Calculated properties

formula, symmetry, theory, result
La3SbSe6, "Cmc21, No. 36", r2SCAN+rVV10, electron effective mass along b 0.88 m0; electron effective mass along a 1.1 m0; electron effective mass along the c axis 1.3 m0
Fr3K(TeO3)2, "P-3m1, No. 164", r2SCAN+rVV10, ab-plane effective electron mass 1.1 m0; electron effective mass along the c axis 5.8 m0
Ag3TeF7, "Cmc21, No. 36", r²SCAN, electron effective mass along the c axis 0.94 m0; electron effective mass along b 2.2 m0; electron effective mass along a 4.4 m0
Ca2Rh3O8, "C2/m, No. 12", r²SCAN, electron effective mass along b 4.0 m0; conduction-band effective mass at 10° from the c axis 6.3 m0; me* at 10° from the (100) plane normal 15 m0
K3LiNiO4, C2/c, r2SCAN+U, me* at 13° from the (100) plane normal 2.8 m0; electron effective mass along b 4.5 m0; conduction-band effective mass at 13° from the c axis 6.3 m0
RaSrPo2, "R-3m, No. 166", r2SCAN+rVV10, ab-plane effective electron mass 0.37 m0; electron effective mass along the c axis 0.36 m0
Ba3As2O, "Pbam, No. 55", r2SCAN+rVV10, electron effective mass along b 0.55 m0; electron effective mass along the c axis 0.93 m0; electron effective mass along a 2.5 m0
ZnAs2F8, "C2/c, No. 15", r2SCAN+rVV10, electron effective mass along b 0.70 m0; conduction-band effective mass at 8° from the c axis 1.1 m0; me* at 8° from the (100) plane normal 9.4 m0
La2ScVO6, "P21/c, No. 14", r2SCAN+U, electron effective mass along b 1.2 m0; electron effective mass along a 1.7 m0
hexagonal zinc thioindate, "P-3m1, No. 164", r2SCAN+rVV10, ab-plane effective electron mass 0.24 m0; electron effective mass along the c axis 0.34 m0
La3AlVSe7, "P63, No. 173", r2SCAN+rVV10, ab-plane effective electron mass 15 m0; electron effective mass along the c axis 1.7 m0
MgNiI4, P2/m, r2SCAN+U+rVV10, electron effective mass along b 1.8 m0; effective mass mn* for electrons 15° away from [10−1] 24 m0; effective mass mn* for electrons 13° away from [101] 32 m0